Simulation summary

According to r2SCAN, GdO2H2Cl (space group No. 11) has a second-order elastic constant C46 of 3.9 GPa. At the HSE06 level, Ba3In2As3P (space group C2) (at 3 GPa) shows a frequency of the lowest Γ-point optical mode (negative values denote imaginary frequencies) of 45.22 1/cm. At the r2SCAN level, SrLa2Ga2 (space group P4/mbm) shows an atomic volume of 31 Å³/atom. According to HSEsol, ilmenite-type TiCoO3 has a lattice constant a of 5.016 Å and a length of lattice vector c of 13.736 Å. In experiments on TiCoO3 (R-3), a = 5.044, c = 13.961 Å (ilmenite). At the r2SCAN level, YNbP2O12S (space group No. 9) shows a ρ_calc of 2.95 g cm⁻³. According to r2SCAN, Ga2Au2AgSc (space group No. 164) has a DOS(EF) (with SOC) of 0.47 per eV per atom. According to r2SCAN, TaSr2Rb3O6 (space group No. 12) has a formation energy relative to the convex hull of 21 meV/atom, a cohesion energy of 5.15 eV atom⁻¹, a ρ_calc of 5.63 g cm⁻³ and a formation energy per atom including spin-orbit coupling of -2.580 eV atom⁻¹. At the r²SCAN+U level, Cu2BiF8 (space group No. 23) shows a size of the spin moment per copper atom with spin-orbit interaction included of 0.75 μ_B and a total spin moment (SOC included) of 1.04 μB per formula unit.